DFT results

Q: What does G0W0@r2SCAN give for Rb2CuNbTe4 (space group Fddd) (start: r²SCAN)?
A: The minimum over k of E_c(k) − E_v(k) in r2SCAN-based G0W0 is 1.79 eV and the direct QP gap minus fundamental QP gap (G_0W_0 from r2SCAN) is 0.34 eV.

Q: What does G0W0@r2SCAN give for Ti₂PbO₆ (space group C2/m, #12)?
A: The minimum over k of E_c(k) − E_v(k) in r2SCAN-based G0W0 is 2.65 eV and the direct QP gap minus fundamental QP gap (G_0W_0 from r2SCAN) is 0.25 eV.

Task: estimate the G0W0@r2SCAN result for TiSO₆H₂ (space group P1̄, #2).
Answer: minimum over k of E_c(k) − E_v(k) in r2SCAN-based G0W0 5.89 eV and direct QP gap minus fundamental QP gap (G_0W_0 from r2SCAN) 0.06 eV

Q: What does G0W0@r2SCAN give for Cd2BeO3 (space group Cmc21) (start: r²SCAN)?
A: The minimum over k of E_c(k) − E_v(k) in r2SCAN-based G0W0 is 2.71 eV and the direct QP gap minus fundamental QP gap (G_0W_0 from r2SCAN) is 0.30 eV.